AlAu₇ (Fm3̄m, No. 225) | DFT-r2SCAN | cell volume (32 atoms) 551.0 Å³ | volume per atom 17.22 Å³
BiSb3SeTe5 (Cm) | PET-OMat-S (machine-learned potential) | cell volume (Z = 2) 701.3 Å³
Zn₄SeTe₃ (Pmm2, No. 25) | DFT (LDA) | cell volume 207.1 Å³ | number of atoms in the cell 8
MnFeSrSi₂ (I4̄m2, No. 119) | DFT-PBEsol | cell volume 165.1 Å³ | number of atoms in the cell 10 | volume per atom 16.51 Å³
Ni₂Dy₃Si₂ (Pbcm, No. 57) | DFT-PBE | cell volume 529.2 Å³ | number of formula units Z 4 | volume per atom 18.90 Å³
Al₅Ga₂As₂Sb₅ (R3m, No. 160) | DFT-HSE06 | cell volume (hexagonal axes, 42 atoms) 1149 Å³ | volume per atom 27.35 Å³
TiPtS2Se2 (P2/m) | DFT (LDA) | cell volume 116.2 Å³ | number of formula units Z 1 | volume per atom 19.37 Å³
TaSbMo₂O₁₁ (R3m, No. 160) | PET-OMat-S+D3(BJ) (machine-learned potential) | cell volume (hexagonal axes, 45 atoms) 701.2 Å³ | volume per atom 15.58 Å³
Ag₃PdSc₄ (P4/mmm, No. 123) | DFT-PBEsol | cell volume 150.8 Å³ | number of atoms in the cell 8
CuIrS₄ (Cmmm, No. 65) | N12 | cell volume 211.0 Å³ | number of formula units Z 2 | volume per atom 17.59 Å³
TaNbC2 (P-3m1) | PET-OMAD-S (machine-learned potential) | cell volume 45.57 Å³ | number of atoms in the cell 4 | volume per atom 11.39 Å³
molybdenum phosphide (P6̄m2, No. 187) | DFT-r2SCAN | cell volume 28.84 Å³ | number of formula units Z 1
ScBiSb₂S₆ (R3m, No. 160) | SevenNet-l3i5+D3(BJ) (machine-learned potential) | cell volume (hexagonal axes, 30 atoms) 689.4 Å³
Nb₇Mn₃O₁₄ (Cmcm, No. 63) | DFT-r2SCAN | cell volume (Z = 4) 1143 Å³
Ta₃Zr₃Si₄ (Amm2, No. 38) | DFT-r2SCAN | cell volume 341.3 Å³ | number of formula units Z 2
SnNiCu₂ (R3m, No. 160) | DFT-r2SCAN | cell volume (hexagonal axes, 24 atoms) 324.2 Å³
Pt₂Rh₃Mo₄ (C2/m, No. 12) | DFT-r2SCAN | cell volume (18 atoms) 265.1 Å³
cadmium(II) oxide (P6₃/mmc, No. 194) | PET-OMAD-S (machine-learned potential) | cell volume (4 atoms) 52.79 Å³
IrCoCu4Al6 (P2/m) | SevenNet-l3i5 (machine-learned potential) | cell volume 165.6 Å³ | number of formula units Z 1
TaWN2 (P-6) | PET-OMat-S (machine-learned potential) | cell volume 134.9 Å³ | number of atoms in the cell 12
Nb₄PS₉ (P3m1, No. 156) | r2SCAN+rVV10 | cell volume (Z = 1) 368.5 Å³
Mg₃K₂O₄ (C2/c, No. 15) | DFT-r2SCAN | cell volume 530.6 Å³ | number of formula units Z 4
Ra2NdFeO5 (P21/c) | r2SCAN+U | cell volume 657.7 Å³ | number of atoms in the cell 36
Ga₂TeSe (Pm, No. 6) | optB88-vdW | cell volume 227.3 Å³ | number of formula units Z 2 | volume per atom 28.41 Å³
InGa3As4 (Cm) | DFT-PBEsol | cell volume (16 atoms) 383.6 Å³
Mn₂ZrGe₂ (I4/mmm, No. 139) | DFT-r2SCAN | cell volume 156.5 Å³ | number of formula units Z 2
PbSn₂Fe₂V (Cmmm, No. 65) | DFT-PBEsol | cell volume (12 atoms) 221.3 Å³
Fe3B7O13I (R3c) | r2SCAN+U | cell volume (hexagonal axes, 144 atoms) 1384 Å³
arsenic(III) sulfide (R3̄m, No. 166) | DFT (LDA) | cell volume (hexagonal axes, Z = 3) 287.2 Å³
TiScGeN (P3̄m1, No. 164) | DFT-r2SCAN | cell volume 112.1 Å³ | number of formula units Z 2
Ga5Al3AsSb7 (Pmm2) | DFT-r2SCAN | cell volume 452.7 Å³ | number of atoms in the cell 16
Sn₂ZnAu₂Cu₂Ni₂Ba (P2₁/m, No. 11) | DFT-r2SCAN | cell volume 748.4 Å³ | number of atoms in the cell 40